DFT results

We ran r²SCAN on Pd2 Sr2 Zn1 in Immm, No. 71 and found that its volume of the conventional unit cell (10 atoms) is 240.1 Å³ and its volume per atom is 24.01 Å³.
When tetradymite-type Bi$_{2}$Se$_{2}$Te is calculated with PBE+D3(BJ), the volume of the unit cell (hexagonal axes) is 448.8 Å³, the number of formula units Z is 3 and the volume per atom is 29.92 Å³.
When C4 Cu1 Ga1 N1 P3 in R3m, No. 160 is calculated with GGA-PBEsol (remark: doubtful: it relaxed to a cell whose proportions differ from the given one's by over 8%), the cell volume V (hexagonal axes, Z = 3) is 734.3 Å³ and the volume per atom is 24.48 Å³.
When Ge2 Ir3 Mn3 Si1 Zr3 in Imm2, No. 44 is calculated with GGA-PBEsol, the cell volume is 345.7 Å³, the number of formula units Z is 2 and the volume per atom is 14.40 Å³.
We ran r²SCAN on Al2 C2 Mn1 Mo3 in P3m1, No. 156 and found that its cell volume V (Z = 1) is 102.1 Å³ and its volume per atom is 12.76 Å³.
We ran optPBE-vdW on Au1 Ga1 Mg2 O4 in I-42m, No. 121 and found that its unit cell volume (16 atoms) is 211.5 Å³.
We ran r²SCAN on V2MoZn in Cmmm and found that its conventional cell volume (Z = 2) is 114.4 Å³ and its volume per atom is 14.30 Å³.
We ran GGA-PBE on ReMoO6 in P4/mnc (remark: doubtful: the cells may differ in a second way, such as a distortion that only some of them made, so their differences needn't come from the stated change) and found that its cell volume is 218.4 Å³ and its number of formula units Z is 2.
When Ag1 Al1 Cu1 in P3m1, No. 156 is calculated with GGA-PBEsol, the cell volume (3 atoms) is 43.61 Å³ and the volume per atom is 14.54 Å³.
We ran r²SCAN on Ag1 Th2 in I4/mcm, No. 140 and found that its cell volume V (Z = 4) is 336.1 Å³ and its volume per atom is 28.01 Å³.
We ran r²SCAN on PdAu3Sn in P3m1 and found that its cell volume V (5 atoms) is 98.31 Å³.
When Mg1 Si2 Sr1 Zn2 in C2/m, No. 12 is calculated with PET-MAD-S 1.6 (machine-learned potential), the volume of the unit cell (12 atoms) is 242.5 Å³.
When Ni1 Ti1 Zn5 in P4/mmm, No. 123 is calculated with r²SCAN, the unit cell volume is 101.7 Å³ and the number of atoms in the cell is 7.
When B2 N1 P1 in P-3m1, No. 164 is calculated with GGA-PBEsol, the volume of the conventional unit cell is 30.52 Å³ and the number of atoms in the cell is 4.
We ran r2SCAN+U on Ac3CuMn2O9 in P-3m1 and found that its volume of the conventional unit cell (15 atoms) is 183.9 Å³.
We ran r2SCAN+SOC on Hg2 In1 Y3 in P4/mmm, No. 123 and found that its unit-cell volume is 153.8 Å³ and its number of formula units Z is 1.
When Pb1 Sb2 Si1 in R3m, No. 160 is calculated with r2SCAN+rVV10, the unit cell volume (hexagonal axes, 12 atoms) is 424.8 Å³.
We ran r²SCAN on Ru1 V5 in Cmmm, No. 65 and found that its volume of the unit cell (12 atoms) is 158.0 Å³.
We ran GGA-PBEsol on Cd4 Hg2 S1 Se5 in P3m1, No. 156 and found that its unit-cell volume (12 atoms) is 333.5 Å³.
We ran LDA on Au1 Co3 Sb12 in R-3, No. 148 and found that its conventional cell volume (hexagonal axes, Z = 3) is 1126 Å³.
We ran r²SCAN on Cu1 Hg2 In1 Te4 in I-42m, No. 121 and found that its unit-cell volume is 525.0 Å³, its number of formula units Z is 2 and its volume per atom is 32.81 Å³.
When CsRbAl2S4 in C2 is calculated with vdW-DF2, the unit cell volume (16 atoms) is 500.1 Å³.
We ran r2SCAN+rVV10 on Se1 Sn1 in R3m, No. 160 and found that its volume of the unit cell (hexagonal axes, Z = 3) is 162.1 Å³.
When Be17 Mg2 in R-3m, No. 166 is calculated with r²SCAN, the unit-cell volume (hexagonal axes) is 531.8 Å³ and the number of formula units Z is 3.
When hexagonal LiIO$_{3}$ is calculated with MACE-MPA-0 (machine-learned potential), the conventional cell volume (10 atoms) is 138.7 Å³.
We ran r²SCAN on Al1 Cu1 P4 Si2 in I-4, No. 82 and found that its conventional cell volume is 295.4 Å³, its number of formula units Z is 2 and its volume per atom is 18.46 Å³.
When Cu1 Ni1 Ti1 in I4mm, No. 107 is calculated with vdW-DF2, the unit-cell volume is 82.78 Å³ and the number of formula units Z is 2.
When Ga4AlN4P in R3m is calculated with HSE, the cell volume (hexagonal axes) is 382.6 Å³, the number of atoms in the cell is 30 and the volume per atom is 12.75 Å³.
We ran r²SCAN on Cu4 La3 O2 P4 in I4/mmm, No. 139 and found that its cell volume V (Z = 2) is 439.4 Å³.
When Hg4 Mg1 S5 in I-4m2, No. 119 is calculated with r2SCAN+D3(BJ), the volume of the unit cell is 498.4 Å³ and the number of formula units Z is 2.
When Na1 Po2 Y1 in R-3m, No. 166 is calculated with r²SCAN, the unit cell volume (hexagonal axes) is 408.0 Å³ and the number of atoms in the cell is 12.
When Ag3Br2I in I4/mmm is calculated with PET-MAD-S 1.6 (machine-learned potential), the unit-cell volume is 312.5 Å³, the number of formula units Z is 2 and the volume per atom is 26.04 Å³.